Computed values

compound & space group & theory & result \\
\hline
Pb$_2$FeNbO$_6$ & P4/mmm, #123 & DFT (PBEsol) & volume of the unit cell 123.7 Å³; number of atoms in the cell 10 \\
SmCu3ScTc3O12 & R-3 & r2SCAN+U+rVV10 & cell volume (hexagonal axes) 642.6 Å³; number of formula units Z 3 \\
SrMg$_2$As$_2$ & P$\bar{3}$m1, #164 & DFT (PBEsol) & cell volume 123.1 Å³; number of atoms in the cell 5 \\
Ba$_3$Mg$_2$Cd$_2$Au$_4$ & Imm2, #44 & r2SCAN meta-GGA & unit cell volume 596.4 Å³; number of atoms in the cell 22 \\